Calculated properties

[PET-OMat-S (machine-learned potential)] Mn6FeNi7 (space group P4/mmm): volume of the conventional unit cell (14 atoms) = 171.1 Å³
[GGA-PBEsol] Gd2InO2 (space group I4/mmm, tetragonal): conventional cell volume = 205.8 Å³, number of atoms in the cell = 10
[DFT-LDA] NbMo (space group Cmmm, orthorhombic): volume of the conventional unit cell (4 atoms) = 63.79 Å³
[r²SCAN] LiAg16Cu7P8S32 (space group I-4, tetragonal): unit cell volume (Z = 2) = 2561 Å³
[GGA-PBEsol] ordered Ta0.5Nb2.5Ga (space group P-4m2, tetragonal): unit cell volume (8 atoms) = 134.4 Å³
[GGA-PBEsol] Ti2CoPd (space group Cmmm, orthorhombic): volume of the unit cell (Z = 2) = 110.3 Å³
[r2SCAN+rVV10] Ti8Si2C3N (space group Cm, monoclinic): cell volume V = 348.9 Å³, number of atoms in the cell = 28
[r2SCAN+rVV10] BaSc2Sb (space group Cmcm, orthorhombic): unit-cell volume (Z = 4) = 496.8 Å³, volume per atom = 31.05 Å³